Simulation summary

Task: estimate the PBEsol result for spinel CdIn2O4 (Fd-3m) (+2.25% biaxial strain in the (110) plane) (remark: doubtful).
Answer: hole conductivity effective mass (directional harmonic mean) 2.209 m₀

Task: estimate the LDA result for ordered InSe0.5S0.5 (No. 160) (remark: doubtful: the gap is so narrow that the bands may be inverted).
Answer: hole conductivity effective mass (directional harmonic mean) 0.097 m₀

Task: estimate the PBE+D3 result for wurtzite SiC (+1.6% equibiaxial strain in (10-10), other strain components zero).
Answer: hole conductivity effective mass (directional harmonic mean) 0.660 m₀, strain energy per atom 9.124 meV/atom and average of the two in-plane principal stresses (tension taken as positive) 8.586 GPa
In the lab, unstrained SiC (6H, P63mc) shows a hole mass of 1 m_e (single overall value).

Q: What does PBE give for TiSi3C4 (No. 115) (+2% equibiaxial strain in (001), other strain components zero)?
A: The hole conductivity effective mass (directional harmonic mean) is 0.670 m₀, the strain energy per atom is 11.66 meV/atom and the average of the two in-plane principal stresses (tension taken as positive) is 8.402 GPa.

Task: estimate the AM05 result for vacancy-ordered double perovskite Cs2SnCl6 (Fm-3m) (-1% biaxial strain in the (001) plane) (remark: doubtful).
Answer: hole conductivity effective mass (directional harmonic mean) 1.985 m₀

Q: What does WC give for ScAlN2 (P-4m2)?
A: The hole conductivity effective mass (directional harmonic mean) is 1.940 m₀.

Q: What does PBE give for CrCsS2 (No. 166)?
A: The hole conductivity effective mass (directional harmonic mean) is 1.455 m₀ and the largest local magnetic moment (spin contribution) is 2.978 μ_B.

Task: estimate the vdW-DF-C09 result for AlPSe4 (No. 82).
Answer: hole conductivity effective mass (directional harmonic mean) 0.690 m₀, G_H 16.69 GPa, VRH Young's modulus 42.13 GPa, elastic constant C11 48.19 GPa and elastic constant C12 10.01 GPa

Task: estimate the rSCAN result for InBPSb (No. 156).
Answer: hole conductivity effective mass (directional harmonic mean) 0.187 m₀

Q: What does r²SCAN give for ordered Hf0.5Ti0.5O2 (No. 47) (+0.75% strain applied along the [010] axis)?
A: The hole conductivity effective mass (directional harmonic mean) is 2.216 m₀, the strain energy per atom is 0.757 meV/atom and the uniaxial stress (tension positive) is 3.139 GPa.

Task: estimate the PBEsol result for ordered Si0.5Ge0.5O2 (No. 51) (superlattice, 2/2 stacking) (remark: doubtful).
Answer: hole conductivity effective mass (directional harmonic mean) 2.009 m₀

Q: What does GLLB-SC give for LiZnSb (P63mc) (+2.4% uniaxial strain along [010])?
A: The hole conductivity effective mass (directional harmonic mean) is 0.161 m₀.

Task: estimate the LDA (VWN) result for Al2ScN3 (No. 156).
Answer: hole conductivity effective mass (directional harmonic mean) 1.724 m₀

Q: What does PBEsol give for Al2CaC2 (No. 164)?
A: The hole conductivity effective mass (directional harmonic mean) is 0.467 m₀, the G_H is 112.4 GPa, the VRH Young's modulus is 261.7 GPa, the elastic constant C11 is 305.4 GPa and the elastic constant C12 is 63.96 GPa.

Q: What does LDA (VWN) give for cubic CsGeBr3 (No. 221)?
A: The hole conductivity effective mass (directional harmonic mean) is 0.036 m₀.

Task: estimate the PBE+D3 result for hexagonal Li3P (+1.5% isotropic strain within the (11-20) plane).
Answer: hole conductivity effective mass (directional harmonic mean) 0.621 m₀, strain energy per atom 2.145 meV/atom and average of the two in-plane principal stresses (tension taken as positive) 1.566 GPa

Task: estimate the GFN1-xTB (tight binding) result for c-BP (P = 8 GPa).
Answer: hole conductivity effective mass (directional harmonic mean) 0.242 m₀

Q: What does LDA give for ZrSiC2 (R3m)?
A: The hole conductivity effective mass (directional harmonic mean) is 0.741 m₀.

Task: estimate the GLLB-SC result for ilmenite-type MgGeO3 (R-3) (at 8 GPa).
Answer: hole conductivity effective mass (directional harmonic mean) 2.229 m₀

Task: estimate the PBEsol result for B2PSb (R3m) (remark: doubtful: the gap is so narrow that the bands may be inverted).
Answer: hole conductivity effective mass (directional harmonic mean) 0.253 m₀

Task: estimate the r²SCAN result for LuLaSe3 (No. 12).
Answer: hole conductivity effective mass (directional harmonic mean) 0.414 m₀

Task: estimate the vdW-DF-C09 result for InAlP2 (P-4m2).
Answer: hole conductivity effective mass (directional harmonic mean) 0.253 m₀

Task: estimate the PBE+D3(BJ) result for CsCaH3 (Pm-3m) (remark: doubtful).
Answer: hole conductivity effective mass (directional harmonic mean) 0.876 m₀

Q: What does revPBE+D3(BJ) give for GaAlN2 (P3m1) (+0.8% biaxial strain in the (0001) plane)?
A: The hole conductivity effective mass (directional harmonic mean) is 0.712 m₀.